Calculated properties

ordered LaMn2Ge0.5Si0.5C [Amm2, orthorhombic] / r²SCAN / net magnetization 0.02 μB per atom
Mn6OF11 [C2, monoclinic], temperature: 300 K / r2SCAN+U / median heat-carrier MFP 11 nm / median vg of heat-carrying phonons 2.7 km/s / median heat-carrier lifetime 3.1 ps
W5N6 [P63/mcm, hexagonal] / r²SCAN / modulus of elasticity in shear 198 GPa / Young modulus 496 GPa
WMnFeAl [F-43m, cubic], ε_biax = +1% in the (001) plane / r²SCAN / lowest zone-centre optic mode frequency (negative when imaginary) 184.0 1/cm
Ba8As5I [I-4, tetragonal] / r2SCAN+rVV10 / barium 5p occupation number per atom 6.0 / barium 5p band centre (filled states only, valence band top at zero) -13.22 eV / arsenic 4s occupation number per atom 1.8 / arsenic 4s band centre (filled states only, valence band top at zero) -8.75 eV / arsenic 4p occupation number per atom 5.0 / arsenic 4p band centre (filled states only, valence band top at zero) -0.81 eV
Sr2P2S6 [P21/c, monoclinic] / r²SCAN / net magnetization 0.00 μB per atom
Cs2PdCdH6 [Fm-3m, cubic] / HSE / theoretical lowest direct bandgap 1.98 eV / theoretical electronic band gap Eg with SOC included 1.92 eV
Cs3CdCl5 (100) [I4/mcm, tetragonal], top layer Cs (out of CsCl2), then 2 Cl (out of CsCl2) and CsCdCl, from the bulk band edges / r2SCAN+rVV10 / surface electron affinity χ 0.46 eV
P4/mmm TiAlN2(001) [rock salt (100)] on R3m InGaZnO4(11-20) / r2SCAN+rVV10 with HSE06 band edges (remark: this method failed a lab check: a barrier's change between two metals on one substrate) / Ec − EF at the interface -0.21 eV / EF − Ev at the interface 3.20 eV
MnSbO4 [Pbcn, orthorhombic] / HSE / highest Mn on-site moment magnitude within atom-centered spheres 3.37 μB
YZrAsS5 [P21/c] / r2SCAN+rVV10 / density ρ 4.08 g/cm^3 / E_hull (compound itself excluded from the hull) 92 meV atom⁻¹ / cohesive energy of the solid 5.01 eV/atom
SrV4O8 (11-2) [C2/m, monoclinic], top layer 2 O, then 2 V / r²SCAN / surface formation energy 0.69 J m-2